| Crystal | Symmetry | System | Functional | Result |
|---|---|---|---|---|
| verbeekite (palladium diselenide) | - | Pd 3d5/2 core level | HSE06 | binding energy E_B (E_VBM = 0) 334.01 eV |
| ordered Cs0.5Rb0.5SrBi | P4mm, No. 99 | - | r2SCAN+rVV10 | mean net atomic charge of Cs from Bader analysis 0.67 e; mean net atomic charge of Rb from Bader analysis 0.74 e; mean net atomic charge of Sr from Bader analysis 1.32 e; mean net atomic charge of Bi from Bader analysis -2.03 e |
| ordered Cs1.5Rb0.5LiSb | Pm, No. 6 | - | HSE06 | median optical excitation energy 3.317 eV |
| Ca6 Ge2 O1 | P2_1/c, No. 14 | - | r2SCAN | shear modulus 30.3 GPa; Young's modulus 70.9 GPa; Poisson's ratio 0.17; calculated density 2.96 g cm⁻³; K 34.3 GPa; elastic anisotropy index Aᵁ 0.42 |